cubic LiTl2MoF6 (Fm-3m, #225) was studied in r2SCAN+U, where its electron occupation of the 2p subshell per fluorine atom equals 5.6 and its centre of gravity of the occupied F 2p states with respect to the top of the valence band equals -4.05 eV.